We ran PBE+U on V5LaSr4O15 (C2/m, no. 12) (remark: another spin order may be lower) and found that its magnetic moment is 4.0 μB/formula unit.

When TaSnO3F (Cc, no. 9) is calculated with r2SCAN+rVV10, the magnetic moment is 0.00 μB/formula unit.